Calculated properties

Task: estimate the r2SCAN+U result for Mn₂HfSnO₆ [R3].
Answer: cell volume V (hexagonal axes) 358.5 Å³ and number of atoms in the cell 30

Q: What does r2SCAN+rVV10 give for MnZn₂P₂ [P4̄m2]?
A: The unit cell volume is 87.60 Å³ and the number of atoms in the cell is 5.